Calculated properties

Q: What does r2SCAN+rVV10, against HSE06's band edges give for interstitial H in In3SnTe3I2 in P3m1?
A: The E_f(H_i⁺, E_F = E_VBM) is 1.44 eV.